Simulation summary

cubic Y2O3 (space group Ia-3), Al on Y's site next to interstitial O; HSE06; Eb for (Al(Y)-O(i))[2+] from Al(Y)[+] + O(i)[+] (positive means attraction) 1.20 eV; Eb for (Al(Y)-O(i))[0] from Al(Y)[0] + O(i)[0] (positive means attraction) 0.81 eV; Eb for (Al(Y)-O(i))[2-] from Al(Y)[0] + O(i)[2-] (positive means attraction) 0.20 eV
NbNiAuZn (space group No. 99); r2SCAN; volume 14.6 Å^3/atom
ZnSe2O5 (zinc diselenite) (space group No. 15); r2SCAN; second-order elastic constant C11 131 GPa; second-order elastic constant C12 43.5 GPa; second-order elastic constant C13 23.7 GPa; second-order elastic constant C22 130 GPa; second-order elastic constant C23 37.8 GPa; second-order elastic constant C33 51.9 GPa
βII-lithium zinc silicate; r2SCAN; upper bound on the polarization switching barrier 166 meV atom⁻¹; polar double-well depth (upper bound) 166 meV atom⁻¹; E_nonpolar − E_polar 166 meV atom⁻¹
ThCu2 (space group No. 191); r2SCAN; max. phonon frequency 207 cm-1; centroid of the phonon DOS 117 cm-1; TD derived from the average phonon frequency 225 K; largest gap in the vibrational density of states (VDOS) 7 cm-1; E_ZPE 21.8 meV atom⁻¹; specific heat cv at 298 K 0.202 kJ/(kg K)
ScOF (space group Pnma); r2SCAN; effective mass of electrons 2.80 m_e
YAuRu2O6 (space group No. 147); r2SCAN; ρ_calc 7.49 g/cc; energy above the convex hull of competing phases 106 meV atom⁻¹; E_coh 5.35 eV per atom; N(EF) 0.28 per eV per atom
3C-silicon carbide, boron incorporated on the carbon sublattice paired with a silicon monovacancy (BC–VSi); r2SCAN (remark: B_C–v_Si(0) can rearrange into a lower defect; v_Si can rearrange into a lower defect); Eb for (B(C)-V(Si))[0] from B(C)[0] + V(Si)[0] (positive means attraction) 1.71 eV